compound & symmetry & functional & cell volume (80 atoms) [Å³] & volume per atom [Å³] \\
\hline
NaO3W & Cmcm & r2SCAN meta-GGA & 941.6 & 11.77 \\